r²SCAN gives rock-salt titanium carbide (Fm-3m) a conventional cell volume (Z = 4) of 81.27 Å³ and a volume per atom of 10.16 Å³.
r²SCAN predicts that Ga2SeSi (I-42d) has a conventional cell volume (Z = 4) of 370.5 Å³ and a volume per atom of 23.16 Å³.